DFT results

crystal & space group & system & method & softest optical mode frequency at q = 0 (negative if unstable) [cm⁻¹] \\
\hline
Pt2B & Pnnm & - & PBEsol & 59.58 \\
Cs2Al2P2S & C2/m & -1% biaxial strain in the (001) plane & r²SCAN & 51.15 \\
ScAu2Sb & I4/mmm & - & PET-MAD-S 1.6 (machine-learned potential) & 59.72 \\
Rb2PdF5 & P4/mmm & at 7.5 GPa & HSE06 & 73.49 \\
Ti2GaB6 & R-3m & - & r²SCAN & 129.9 \\
SrLaCo & Cmcm & - & PBEsol & 43.35 \\
Zr3Se5Te & P3m1 & - & rVV10 & 20.73 \\
Li2CaBr4 & C2/m & - & PET-OMat-S (machine-learned potential) & 23.74 \\
TiWMo2Si8 & Pmmm & - & PET-OMat-S (machine-learned potential) & 151.8 \\
gray As & R-3m & -2% uniaxial strain along [11-20] & r2SCAN+D3(BJ) & 184.1 \\
Mg6NPSb2 & Fm-3m & - & GAM & 67.60 \\
GaAlN2 & P4/mmm & - & HSE06 & 234.6 \\
Ni7Al & I4/mmm & -1.5% biaxial strain in the (100) plane & EAM (force field) & 159.8 \\
C2INO & P-1 & at 8 GPa & rVV10 & 53.62 \\
BaSb2O6 & P4/mmm & -2% biaxial strain in the (001) plane & PBEsol & 116.4 \\
MoPd3 & I4/mmm & - & HSE06 & 140.3 \\